1. CaCu2Si2 (calcium copper silicide) (I4/mmm, no. 139): PBEsol with the coupling to phonons electronic specific heat coefficient γ 4.39 mJ/(mol K²)
2. InSnTe2 (R-3m): PBEsol with the coupling to phonons electronic specific heat coefficient γ 8.06 mJ/(mol K²)